1. Cu15Al16Si4O40 (space group Cm): r²SCAN+U+rVV10 barrier to sliding 1.38 meV/Å², barrier to sliding, at the harder gap if there are two 1.38 meV/Å²
2. 3R-niobium disulfide (space group R3m): rev-vdW-DF2 barrier to sliding 1.41 meV/Å², barrier to sliding, at the harder gap if there are two 1.41 meV/Å²